DFT results

When K2Tl8Se5 [C2] is calculated with r2SCAN+rVV10, the volume of the conventional unit cell (30 atoms) is 934.2 Å³.
When V4CuAgGa2 [Pm] is calculated with HSE12s, the volume of the conventional unit cell (8 atoms) is 111.4 Å³ and the volume per atom is 13.93 Å³.
When Pd2AgAu [P4/mmm] is calculated with r²SCAN, the volume of the conventional unit cell is 64.32 Å³ and the number of formula units Z is 1.
When Th2NAsO [P3m1] is calculated with SCAN+rVV10, the volume of the conventional unit cell (Z = 1) is 98.58 Å³.
When In2Al3Sb5 [Imm2] is calculated with GGA-PBEsol, the volume of the conventional unit cell is 626.3 Å³, the number of formula units Z is 2 and the volume per atom is 31.32 Å³.
When Be2Zn3S3Se2 [R3m] is calculated with PET-OMAD-S (machine-learned potential), the volume of the conventional unit cell (hexagonal axes, Z = 3) is 550.7 Å³.
We ran LDA on AuNi3 [Pmmm] and found that its volume of the conventional unit cell (4 atoms) is 47.11 Å³ and its volume per atom is 11.78 Å³.
When Ag2In5 [I4/mmm] is calculated with r²SCAN, the volume of the conventional unit cell (Z = 2) is 326.6 Å³.